Computed values

C4H6O6Zn (space group P21/c)
functional: HSE06
calculated least direct gap: 4.13 eV
calculated band gap with spin-orbit coupling: 4.13 eV

K2AgAuCl6 (space group C2/m)
functional: r2SCAN + spin-orbit coupling
valence spin splitting: 0.00 meV
valence spin splitting coefficient α: 0.00 eV Å
conduction spin splitting: 0.00 meV
conduction spin splitting coefficient α: 0.00 eV Å

monoclinic ordered Sn₀.₁Si₀.₃Ge₀.₆ (space group Cm, no. 8), pressure: 8 GPa
functional: PBEsol
calculated smallest direct gap: 0.356 eV

cubic TiNbMn₂ (space group Fm3̄m, no. 225)
functional: r2SCAN
mean Bader charge (Ti): 1.23 e
mean Bader charge (Nb): 0.55 e
mean Bader charge (Mn): -0.89 e

tetragonal ordered Zr₃In₀.₅Al₀.₅ (space group P4/mmm, no. 123)
functional: r2SCAN
field gradient Vzz (In): 1.14 ×10²¹ V/m²
field gradient's asymmetry (In): 0.00
quadrupole coupling size (In): 21.2 MHz
highest NQR line (In): 3.53 MHz
field gradient Vzz (Al): -0.21 ×10²¹ V/m²
field gradient's asymmetry (Al): 0.00

orthorhombic BeSiN2 (space group Pna21)
functional: LDA
calculated smallest direct gap: 5.148 eV

cubic Ti₄Mn₃Pt (space group Im3̄m, no. 229)
functional: r2SCAN
formation energy: -0.36 eV per atom

tetragonal Lu₂Si₂O₇ (space group P4₃2₁2, no. 96)
functional: r2SCAN
formation energy: -3.48 eV per atom

LaMnCoGe2 (space group I-4m2)
functional: HSE06
magnetic moment: 1.20 μB per atom

trigonal CaSi(PO₄)₂ (space group P3̄, no. 147)
functional: r2SCAN
field gradient Vzz (P): -3.56 ×10²¹ V/m²
field gradient's asymmetry (P): 0.00

Ba4PdPt3 (space group Pmm2)
functional: r2SCAN
absorption of a small sphere in water (400 to 700 nm): 14 μm²/μm³
absorption of a small sphere in water (700 to 1350 nm): 5.1 μm²/μm³

In2GaAs2P (space group Cm)
functional: PET-OMAD-S (machine-learned potential)
lowest optical phonon at the zone centre (negative if imaginary): 56.00 cm⁻¹
mean lattice thermal conductivity at 300 K: 15.91 W/(m K)
mean lattice thermal conductivity at 300 K with a single isotope of each element: 15.97 W/(m K)

tetragonal ZnTa₂O₆ (space group P4₂/mnm, no. 136), +1.5% (100) biaxial strain, out-of-plane dimension fixed
functional: B3PW91
calculated smallest direct gap: 4.601 eV
median energy of the optical transitions: 8.755 eV
experimental value: unstrained ZnTa2O6 (Pbcn): band gap 4.36 eV

BaLaCuTe3 (space group Pnma)
functional: r2SCAN+rVV10
electron density of states mass: 0.61 m_e
effective density of conduction states at 300 K: 1.2e+19 per cm³
distance to the next conduction band: 0.26 eV
hole mass: 0.86 m_e
hole density of states mass: 1.0 m_e
effective density of valence states at 300 K: 2.6e+19 per cm³

triclinic YPSe₂S₂ (space group P1̄, no. 2)
functional: r2SCAN+rVV10
elastic constant (C45): -1.2 GPa
elastic constant (C46): -2.6 GPa
elastic constant (C56): 4.3 GPa

cubic CdSe(110) covered by Ag₂F(011̄1), lattice match 2
functional: r2SCAN+rVV10 with HSE06 band edges
remark: this method failed a lab check: a barrier's change between two metals on one substrate
electron barrier: 0.0635 eV
hole barrier: 1.33 eV

monoclinic C₆H₈P₂O₄S (space group P2₁/m, no. 11)
functional: r2SCAN+D3(BJ)
calculated band gap: 1.45 eV

tetragonal Rb₂PdH₄ (space group P4₂/mnm, no. 136)
functional: r2SCAN
bulk modulus: 14 GPa

orthorhombic Li₂VBr₂Cl₂ (space group Cmmm, no. 65)
functional: r2SCAN+U
field gradient Vzz (Li): 0.008 ×10²¹ V/m²
field gradient's asymmetry (Li): 0.06
quadrupole coupling size (Li): 0.0077 MHz
highest NQR line (Li): 0.0038 MHz
field gradient Vzz (V): -0.31 ×10²¹ V/m²
field gradient's asymmetry (V): 0.83

AgBiZnO4 (space group Imma), holes
functional: HSE06 + spin-orbit coupling
Seebeck coefficient at 900 K (doping 1e+18 per cm³): -188 μV/K
Seebeck coefficient at 900 K (doping 1e+19 per cm³): -187 μV/K
Seebeck coefficient at 900 K (doping 1e+20 per cm³): 5 μV/K
Seebeck coefficient at 900 K (doping 1e+21 per cm³): 254 μV/K

monoclinic Mo₃S₂Se₄ (space group Cm, no. 8), +2.25% (001) biaxial strain
functional: r2SCAN+D3(BJ)
volume: 20.3 Å³ per atom

rhombohedral CaMg₂Cu₂Sn₂ (space group R3̄m, no. 166)
functional: r2SCAN
quadrupole coupling size (Mg): 2.39 MHz
highest NQR line (Mg): 0.717 MHz
field gradient Vzz (Cu): 3.54 ×10²¹ V/m²
field gradient's asymmetry (Cu): 0.00
quadrupole coupling size (Cu): 18.8 MHz
highest NQR line (Cu): 9.41 MHz

Mn3Pt (space group P63/mmc), on the lattice of Mn3Pb
functional: HSE06
lowest optical phonon at the zone centre (negative if imaginary): -66.70 cm⁻¹

orthorhombic Ca₂CuGe₃ (space group Pmm2, no. 25)
functional: r2SCAN
volume: 21.5 Å³ per atom